First-principles data

We ran r²SCAN on rutile SnO2 (at 600 K) and found that its median free path (heat carriers) is 31 nm, its median speed (heat carriers) is 3.7 km/s and its median lifetime (heat carriers) is 7.8 ps.
We ran r²SCAN on SbB2O4F in P32 (at 600 K) and found that its median free path (heat carriers) is 18 nm, its median speed (heat carriers) is 2.9 km/s and its median lifetime (heat carriers) is 4.1 ps.
We ran r²SCAN on WO3 in P212121 (at 300 K) and found that its median free path (heat carriers) is 17 nm, its median speed (heat carriers) is 2.8 km/s and its median lifetime (heat carriers) is 5.0 ps.
When Ba2SrSeO6 in Fm-3m (at 300 K) is calculated with r²SCAN, the median free path (heat carriers) is 5.8 nm, the median speed (heat carriers) is 2.4 km/s and the median lifetime (heat carriers) is 3.7 ps.
We ran r2SCAN+U on Ni(VO)2(PO4)2 in P21/c (at 300 K) and found that its median free path (heat carriers) is 42 nm, its median speed (heat carriers) is 3.6 km/s and its median lifetime (heat carriers) is 10 ps.
We ran r2SCAN+U on FeCO3 in C2/c (at 300 K) and found that its median free path (heat carriers) is 12 nm, its median speed (heat carriers) is 3.1 km/s and its median lifetime (heat carriers) is 3.6 ps.
When MgZnSe2 in Pmn21 (at 300 K) is calculated with r2SCAN+rVV10, the median free path (heat carriers) is 110 nm, the median speed (heat carriers) is 2.2 km/s and the median lifetime (heat carriers) is 47 ps.
When Pr3Si2S8I in C2/c (at 600 K) is calculated with r²SCAN, the median free path (heat carriers) is 11 nm, the median speed (heat carriers) is 2.2 km/s and the median lifetime (heat carriers) is 4.9 ps.
We ran r²SCAN on novgorodovaite (Ca2(C2O4)Cl2·2H2O) (at 300 K) and found that its median free path (heat carriers) is 18 nm, its median speed (heat carriers) is 3.2 km/s and its median lifetime (heat carriers) is 4.7 ps.
We ran r²SCAN on TiFeRhGa in F-43m (at 600 K) and found that its median free path (heat carriers) is 13 nm, its median speed (heat carriers) is 2.9 km/s and its median lifetime (heat carriers) is 5.4 ps.
We ran r2SCAN+U on spinel ZnMn2O4 (at 600 K) and found that its median free path (heat carriers) is 50 nm, its median speed (heat carriers) is 3.3 km/s and its median lifetime (heat carriers) is 11 ps.
We ran r2SCAN+U on Zn2MnO4 in P4322 (at 600 K) and found that its median free path (heat carriers) is 68 nm, its median speed (heat carriers) is 3.5 km/s and its median lifetime (heat carriers) is 17 ps.
We ran r2SCAN+rVV10 on BaAl4Se7 in Pc (at 300 K) and found that its median free path (heat carriers) is 1.5 nm, its median speed (heat carriers) is 0.91 km/s and its median lifetime (heat carriers) is 2.1 ps.
When Sr2MnTiO6 in P4/mmm (at 300 K) is calculated with r2SCAN+U, the median free path (heat carriers) is 4.3 nm, the median speed (heat carriers) is 4.1 km/s and the median lifetime (heat carriers) is 1.1 ps.
We ran r2SCAN+rVV10 on Ca3AsBr3 in Pm-3m (at 300 K) and found that its median free path (heat carriers) is 5.9 nm, its median speed (heat carriers) is 2.1 km/s and its median lifetime (heat carriers) is 2.8 ps.
When Co3B7O13I in R3c (at 600 K) is calculated with r2SCAN+U, the median free path (heat carriers) is 23 nm, the median speed (heat carriers) is 3.3 km/s and the median lifetime (heat carriers) is 8.3 ps.
We ran r²SCAN on Sm3AgSiS7 in P63 (at 600 K) and found that its median free path (heat carriers) is 12 nm, its median speed (heat carriers) is 2.3 km/s and its median lifetime (heat carriers) is 5.8 ps.
When HoMoB4 in Pbam (at 300 K) is calculated with r²SCAN, the median free path (heat carriers) is 300 nm, the median speed (heat carriers) is 4.4 km/s and the median lifetime (heat carriers) is 60 ps.
When CrVO3 in R3c (at 600 K) is calculated with r2SCAN+U, the median free path (heat carriers) is 23 nm, the median speed (heat carriers) is 4.3 km/s and the median lifetime (heat carriers) is 4.3 ps.
We ran r²SCAN on Ag2InBSe4 in I-4 (at 300 K) and found that its median free path (heat carriers) is 3.3 nm, its median speed (heat carriers) is 1.2 km/s and its median lifetime (heat carriers) is 3.2 ps.
We ran r²SCAN on YbCuW2O8 in P2/c (at 600 K) and found that its median free path (heat carriers) is 2.7 nm, its median speed (heat carriers) is 1.9 km/s and its median lifetime (heat carriers) is 1.6 ps.
We ran r²SCAN on CuAlCl4 in P-42c (at 300 K) and found that its median free path (heat carriers) is 12 nm, its median speed (heat carriers) is 1.6 km/s and its median lifetime (heat carriers) is 5.7 ps.
When PtP2S6 in R3 (at 300 K) is calculated with r2SCAN+rVV10, the median free path (heat carriers) is 130 nm, the median speed (heat carriers) is 3.1 km/s and the median lifetime (heat carriers) is 35 ps.
When Zn2SnS4 in I-42m (at 600 K) is calculated with r²SCAN, the median free path (heat carriers) is 66 nm, the median speed (heat carriers) is 2.4 km/s and the median lifetime (heat carriers) is 26 ps.
We ran r²SCAN on ordered Ca2Ge0.5Si0.5 in R-3m (at 600 K) and found that its median free path (heat carriers) is 10 nm, its median speed (heat carriers) is 3.1 km/s and its median lifetime (heat carriers) is 3.3 ps.
When ZnGa2SeS3 in P1 (at 600 K) is calculated with r²SCAN, the median free path (heat carriers) is 67 nm, the median speed (heat carriers) is 2.7 km/s and the median lifetime (heat carriers) is 24 ps.
We ran r2SCAN+U on BaTb2NiO5 in Immm (at 300 K) and found that its median free path (heat carriers) is 9.7 nm, its median speed (heat carriers) is 2.6 km/s and its median lifetime (heat carriers) is 3.9 ps.
When Lu2CAt2 in P-3m1 (at 300 K) is calculated with r2SCAN+rVV10, the median free path (heat carriers) is 20 nm, the median speed (heat carriers) is 1.8 km/s and the median lifetime (heat carriers) is 12 ps.
When MgV4O10 in Amm2 (at 300 K) is calculated with r2SCAN+U, the median free path (heat carriers) is 7.7 nm, the median speed (heat carriers) is 3.1 km/s and the median lifetime (heat carriers) is 3.0 ps.
We ran r2SCAN+U on Bi3CoO7 in Ama2 (at 600 K) and found that its median free path (heat carriers) is 11 nm, its median speed (heat carriers) is 2.1 km/s and its median lifetime (heat carriers) is 4.5 ps.
We ran r²SCAN on CuAlSnS4 in Imma (at 300 K) and found that its median free path (heat carriers) is 120 nm, its median speed (heat carriers) is 3.2 km/s and its median lifetime (heat carriers) is 32 ps.
We ran r²SCAN on Ag2GaAlO4 in P-3m1 (at 300 K) and found that its median free path (heat carriers) is 44 nm, its median speed (heat carriers) is 3.9 km/s and its median lifetime (heat carriers) is 12 ps.